According to r2SCAN, orthorhombic Rh$_2$SnSb (space group Pmc2$_1$, no. 26) has a reflectivity at 450 nm of 47 %, a reflectivity at 550 nm of 51 %, a reflectivity at 633 nm of 54 % and a reflectivity at 650 nm of 54 %. At the r²SCAN+D3(BJ) level, monoclinic Ba$_2$MgO$_3$(001) surface (space group C2/c, no. 15) (12.5 Å film) shows a surface energy γ of 0.95 J/m². At the r²SCAN+rVV10 level, KN2SO2F5 (space group P21/m) shows an atomic volume of 12.6 Å3/atom. According to r²SCAN, quasi-harmonic to first order, tetragonal Ta$_4$MoC$_4$ (space group I4/m, no. 87) has a direction-averaged linear expansion coefficient α$_L$(300 K) computed with the r2SCAN functional of 5.0 ppm/K, a mean α$_L$ (r²SCAN, 300–1000 K) of 6.0 ppm/K, a r2SCAN-calculated mean Grüneisen constant at 300 K of 1.63 and a constant-volume thermal pressure coefficient at 300 K from the r2SCAN functional of 4.26 MPa/K. According to HSE06 + spin-orbit coupling, holes in ZrCuSiAs-type LaZnAsO (space group P4/nmm, no. 129) has a maximum PF/τ at 300 K of 9.1 ×10¹⁰ W/(m K² s), a maximum PF/τ at 600 K of 28 ×10¹⁰ W/(m K² s) and a maximum PF/τ at 900 K of 47 ×10¹⁰ W/(m K² s). According to r2SCAN, trigonal Ba$_2$MgF$_6$ (space group P-3m1, no. 164) (at 300 K) has a Λ$_{median}$ of heat-carrying phonons of 5.0 nm, a median speed of heat-carrying phonons of 2.2 km/s and a τ$_{median}$ of heat-conducting phonons of 2.1 ps. According to r²SCAN+rVV10, Ca6N2Te3 (space group R-3c) has a Ca root mean square displacement (1D RMSD) at 0 K of 0.052 Å, a N root mean square displacement (1D RMSD) at 0 K of 0.060 Å and a Te root mean square displacement (1D RMSD) at 0 K of 0.039 Å. According to HSE06, orthorhombic Ba$_5$In$_4$Te$_4$S$_7$(010) surface (space group Imm2, no. 44) (outermost layer Te, subsurface In, from the bulk band edges) has a conduction band minimum below the vacuum level of 3.67 eV. At the r2SCAN level, hexagonal Na$_2$ZrF$_6$ (space group P-62m, no. 189) shows a lowest q = 0 optical phonon frequency ν$_{opt}$ (minus sign if imaginary) of 59.82 cm^-1, an average electronic part of the relative permittivity of 2.331, a polarization-averaged long-wavelength refractive index of 1.527 and a birefringence (n$_e$ − n$_o$) of 0.050. According to r2SCAN, orthorhombic Zr$_3$MnIr$_2$ (space group Cmmm, no. 65) has a Zr 4d orbital occupancy per atom of 3.1, an occupied Zr 4d band centre relative to E$_F$ of -2.85 eV, a Mn 3d orbital occupancy per atom of 5.7, an occupied Mn 3d band centre relative to E$_F$ of -2.50 eV, an Ir 5d orbital occupancy per atom of 8.0 and an occupied Ir 5d band centre relative to E$_F$ of -3.43 eV. According to r²SCAN+rVV10, orthorhombic LaRhCuZn (space group Pmma, no. 51) has a heat of formation of -0.40 eV per atom. According to r²SCAN + spin-orbit coupling, electrons in rhombohedral Mg$_3$MoO$_6$ (space group R3, no. 146) has a thermoelectric power at 600 K and a carrier density of 1e+18 cm⁻³ of -808 μV/K, a thermoelectric power at 600 K and a carrier density of 1e+19 cm⁻³ of -610 μV/K, a thermoelectric power at 600 K and a carrier density of 1e+20 cm⁻³ of -411 μV/K and a thermoelectric power at 600 K and a carrier density of 1e+21 cm⁻³ of -216 μV/K. According to r2SCAN, hexagonal Sc$_{10}$Si$_3$Sb$_3$ (space group P-62m, no. 189) has a volume-normalised absorption cross-section of a small spherical particle in water over 400–700 nm of 16 μm²/μm³ and a volume-normalised absorption cross-section of a small spherical particle in water over 700–1350 nm of 5.8 μm²/μm³. According to r2SCAN, MgPtIn2 (space group Cmcm) has a colour parameter L* of 79, a redness (a*) of 0.00, a CIE b* of -1 and a chroma in the CIE L*a*b* colour space of 1. According to r2SCAN, the (001) surface of Ca6Ga2O (space group P21/c) (ending in half a plane of O over 2 Ca) has a surface energy γ of 0.75 J/m². According to r²SCAN+U, monoclinic Cu$_8$Fe$_2$O$_5$(PO$_4$)$_4$ (space group C2, no. 5) has a net magnetic moment μ of 0.00 μ_B/atom.